According to HSE06, the Sr3Si2As4 (11-1) surface (space group C2/c, #15) (SrAs termination above Sr, from the bulk band edges) has a conduction band minimum below the vacuum level of 1.4 eV.